DFT results

At the PBEsol level, Cu₂HgGeS₄ (C2) shows a unit-cell volume of 313.3 Å³ and a number of atoms in the cell of 16.